When electrons in spinel MgRh2O4 (Fd-3m) is calculated with HSE06 + SOC, the thermoelectric power at 900 K and a carrier density of 1e+18 cm⁻³ is -733 uV/K, the thermoelectric power at 900 K and a carrier density of 1e+19 cm⁻³ is -535 uV/K, the thermoelectric power at 900 K and a carrier density of 1e+20 cm⁻³ is -338 uV/K and the thermoelectric power at 900 K and a carrier density of 1e+21 cm⁻³ is -156 uV/K.

We ran Boltzmann equation in r2SCAN on Zn$_3$V$_2$O$_8$ (trizinc divanadate) (Cmce) and found that its Wigner coherence term as a fraction of the total lattice thermal conductivity at 300 K (r2SCAN, Boltzmann transport) is 16.82 %, its highest-to-lowest directional ratio of lattice thermal conductivity κ$_l$ at 300 K obtained by solving the BTE with r2SCAN force constants is 1.26, its lattice contribution to the thermal conductivity along the least conducting axis at 300 K, calculated by solving the BTE with the r²SCAN functional is 3.03 W/m·K, its mean relative phonon linewidth at 300 K (BTE, r2SCAN) is 3.88 % and its Tr(κ$_L$)/3 (r2SCAN, T = 300 K) is 3.3 W/m·K.

When VPd$_2$Zn (Cmmm) is calculated with DFT (r2SCAN), the cell volume per atom is 13.9 Å³/atom.

We ran r2SCAN+rVV10 on the Cr(110)/Ta$_2$O$_5$(100) (B-type pentoxide structure) interface (remark: this method failed a lab check: a work of adhesion's change between two substrates) and found that its ideal work of separation is 1.95 J/m², its work of adhesion (capped at twice the metal surface energy) is 1.95 J/m² and its contact angle (CA) is 112 degrees.

When LiGdO$_2$ (Pnma) (at 300 kelvin) is calculated with DFT (r2SCAN), the wavenumber below which modes carry 50% of the heat in a polycrystal with 100 nm grains is 75 cm-1 and the wavenumber below which modes carry 90% of the heat in a polycrystal with 100 nm grains is 227 cm-1.

We ran r2SCAN+U shifted to the HSE06 gap on KCeO$_2$ (R-3m) and found that its long-wavelength index of refraction is 1.85, its electronic contribution to the dielectric constant is 3.42, its refractive index at a wavelength of 589 nm is 1.89, its long-wavelength Δn is 0.093, its 589 nm birefringence is 0.102 and its optical absorption edge at 1 μm⁻¹ (direct transitions only) is 2.84 eV.

When YPd2Au (P4/mmm) is calculated with r2SCAN+rVV10, the cell volume per atom is 17.6 Å³/atom.

When Hf$_6$CoIr$_5$ (P2/m) is calculated with DFT (r2SCAN), the Hf 5d partial density of states at the Fermi level per eV per Hf atom is 0.54, the Co 3d partial density of states at the Fermi level per eV per Co atom is 0.22 and the Ir 5d partial density of states at the Fermi level per eV per Ir atom is 0.35.